## BaLi2GeS4 (I-42m), P incorporated on the S sublattice (P_S)
the study of a defect (r2SCAN, along one configuration coordinate) results
defect electron-phonon coupling strength (Huang-Rhys S): 13.6